crystal & space group & system & method & remark & result \\
\hline
NiMn$_5$(PO$_4$)$_6$ & No. 146 & - & r2SCAN+U & - & site-resolved magnetic moment (Ni) -1.72 Bohr magnetons \\
Tl-2212 (TBCCO-2212) & - & - & DFT-HSE06 & - & smallest principal electron effective mass 1.2 m_e; largest principal electron effective mass 2.7 m_e; electron effective mass for density of states calculations 1.2 m_e; effective conduction band density of states (300 K) 3.5e+19 cm^-3; hole effective mass m$_h$* 0.65 m_e; smallest principal hole effective mass 0.43 m_e \\
Ir$_4$Si$_5$(100) grown on InTe(110) & - & - & r2SCAN+rVV10 & - & ideal work of separation (W$_{sep}$) 1.29 J m-2; d$_{min}$ (film–substrate) 2.57 Å; work function difference (Ir$_4$Si$_5$ minus InTe) 0.29 eV \\
Ta & Im-3m & +3.38% shear strain between [001] and [110] & DFT-HSE06 & - & D(E) averaged from about 0.2 eV below to about 0.2 eV above E$_F$ 1.090 states/eV per atom; average Fermi velocity 6.955 10⁵ m/s \\
GeSiSe$_3$ & No. 162 & - & r2SCAN+rVV10 & - & germanium 4s density of states at the Fermi energy per eV per germanium atom 0.50; germanium 4p density of states at the Fermi energy per eV per germanium atom 0.054; silicon 3p density of states at the Fermi energy per eV per silicon atom 0.061; selenium 4p density of states at the Fermi energy per eV per selenium atom 0.52 \\
InGa2Al2As5 & I-4m2 & +1.5% uniaxial strain along [110] & DFT-r2SCAN & - & average volume per atom 24.0 Å^3/atom \\
Ba$_2$Pd$_6$GaAs & No. 166 & uniaxial [0001] strain of -0.5% & DFT-PBEsol & - & computed bandgap 0.00 eV \\
VZn3 & Cmcm & - & PBEsol+SOC & - & D(E) averaged from about 0.2 eV below to about 0.2 eV above E$_F$ 0.603 states/eV per atom; largest local spin magnetic moment μ$_{spin}$ 0.668 Bohr magnetons; largest single-atom μ$_{orb}$ (magnitude) 0.013 Bohr magnetons \\
monoclinic Sr$_2$ScSbO$_6$ & - & $\mathrm{W_{Sb}}$ & DFT-HSE06 & - & donor level (+1/0) above E$_v$ 3.83 eV; donor level (+1/0) below E$_c$ 1.88 eV; acceptor level (0/-1) above E$_v$ 4.40 eV; acceptor level (0/-1) below E$_c$ 1.31 eV \\
ordered Ge$_{0.125}$Si$_{0.875}$ & No. 38 & - & DFT-r2SCAN & - & min. optical phonon freq. at Γ (imag. as negative) 96.77 1/cm; average κ$_L$ at 300 K 72.58 W/m-K; directionally averaged lattice thermal conductivity at 300 K without isotope scattering 80.35 W/m-K \\
hexagonal La2O3 & P-3m1 & at 300 K & DFT-r2SCAN & - & 50% thermal conductivity accumulation frequency 64 1/cm; 90% thermal conductivity accumulation frequency 248 1/cm \\
Na$_2$SnSiO$_4$(CO$_3$) & No. 11 & - & DFT-r2SCAN & - & average volume per atom 13.1 Å^3/atom \\
C$_{26}$H$_{36}$N$_4$O$_6$ & No. 2 & - & r2SCAN+rVV10 & - & electron effective mass for density of states calculations 5.3 m_e; effective conduction band density of states (300 K) 3.1e+20 cm^-3; gap to the next-higher conduction band 0.15 eV; hole effective mass m$_h$* 21 m_e; hole density-of-states effective mass 12 m_e; valence band effective density of states N$_v$ at 300 K 1.1e+21 cm^-3 \\
C$_{12}$H$_8$Br$_2$N$_4$Ni & No. 43 & - & r2SCAN+rVV10 & - & avg. Bader vol. (Ni) 10.3 Å^3; avg. Bader vol. (C) 10.6 Å^3; avg. Bader vol. (N) 17.8 Å^3; avg. Bader vol. (H) 5.9 Å^3; avg. Bader vol. (Br) 33.1 Å^3 \\
LaBiO$_3$ & No. 15 & - & DFT-r2SCAN & - & B$_0$ 50 GPa \\
beta-distrontium silicate & No. 14 & $\mathrm{V_{Sr}}$, Wyckoff 4e, x = 0.31, y = 0.16, z = 0.08 & DFT-HSE06 & - & spectral width of the emission at T = 300 K (e⁻ capture, initial q = -1) 0.86 eV \\
EuZnGe & No. 194 & - & DFT-r2SCAN & - & average volume per atom 22.6 Å^3/atom \\
AgGaSi$_2$As$_4$ & No. 7 & temperature: 300, grain: 50 & Boltzmann equation in r2SCAN & - & r2SCAN BTE lattice thermal conductivity at 300 K, averaged over x, y and z 7.81 W/m-K; lowest directional κ$_L$ at 300 K (r2SCAN, phonon BTE) 7.54 W/m-K; highest-to-lowest directional ratio of lattice thermal conductivity κ$_l$ at 300 K obtained by solving the BTE with r2SCAN force constants 1.10; average phonon broadening relative to mode frequency at 300 K from the BTE with the r2SCAN functional 0.81 %; off-diagonal share of the lattice thermal conductivity at 300 K from r2SCAN Boltzmann transport 1.18 %; r²SCAN κ$_l$,avg at T = 300 K and grain size d = 50 nm 2.3 W/m-K \\
V3Mn4Al & Im-3m & (211) surface & r2SCAN+rVV10 & - & E$_{surf}$ 2.63 J m-2 \\
BaPb$_2$Te$_3$ & No. 71 & - & r2SCAN+rVV10 & - & formation energy -1.00 eV/atom \\
CsKRb$_2$Ca$_4$As$_4$ & No. 107 & - & DD-RSH-CAM & - & strong-absorption onset (α = 10 μm⁻¹) 2.970 eV; reflectance R at λ = 589 nm 19.65 %; index of refraction at 589 nm 2.593; extinction coefficient κ (λ = 589 nm) 0.000; index of refraction at 193 nm 0.981; extinction coefficient κ (λ = 193 nm) 1.563 \\
β-trisilicon tetranitride & - & $\mathrm{O_{i}}$-$\mathrm{B_{Si}}$ complex & DFT-HSE06 & B_Si–O_i(+1) can rearrange into a lower defect; B_Si–O_i can rearrange into a lower defect & μ$_{spin}$(q = +1) 0 Bohr magnetons \\
TiVO$_4$ & No. 20 & - & DFT-HSE06 & - & computed minimum direct band gap 1.57 eV \\
film of Cr(110) on LaOBr(001) & - & - & r2SCAN+rVV10 with HSE06 band edges & - & electron Schottky barrier 1.26 eV \\
Ti$_{12}$CO$_3$N$_2$ & No. 35 & at 10 GPa & DFT-HSE06 & - & average volume per atom 11.7 Å^3/atom \\
ScZrFe$_3$Ru & No. 160 & - & DFT-PBEsol & - & magnetic moment per atom 0.78 μB per atom \\
Sc2GeTe4 & Fd-3m & - & GAM & - & hole eff. mass (directional harmonic avg.) 0.348 m_e; arithmetic mean of the Voigt and Reuss shear moduli 8.85 GPa; aggregate Young's modulus Y (VRH) 24.44 GPa; elastic tensor component C$_{11}$ 46.71 GPa; elastic tensor component C$_{12}$ 27.72 GPa \\
Ga$_4$BAs$_2$Sb$_3$ & No. 44 & - & DFT-r2SCAN & - & formation energy -0.14 eV/atom \\
U$_3$Si$_2$C$_2$ & No. 139 & - & DFT-r2SCAN & - & density of states at the Fermi level with spin-orbit coupling 0.71 per eV per atom \\
Ta4RhSn & I422 & - & PBEsol+DMFT & - & largest lasting magnetic moment of any d shell in the paramagnetic regime 0.014 Bohr magnetons; maximum instantaneous local moment of a d shell 1.254 Bohr magnetons; mass enhancement m*/m 1.011 \\
Cu$_5$Ge & No. 65 & - & DFT-r2SCAN & - & interband ε$_2$ at 0.5 eV 105; interband ε$_2$ at 0.75 eV 33; interband ε$_2$ at 1 eV 18; interband ε$_2$ at 1.25 eV 14; interband ε$_2$ at 1.5 eV 9.9; interband ε$_2$ at 2 eV 8.0 \\
Ti6AlSb2 & P-62m & - & DFT-r2SCAN & - & n(Ti 3d) per atom summed over filled states 3.0; normalized first moment of the occupied Ti 3d projected density of states about E$_F$ -1.29 eV; n(Al 3p) per atom summed over filled states 2.6; normalized first moment of the occupied Al 3p projected density of states about E$_F$ -2.08 eV; n(Sb 5s) per atom summed over filled states 1.5; normalized first moment of the occupied Sb 5s projected density of states about E$_F$ -10.33 eV \\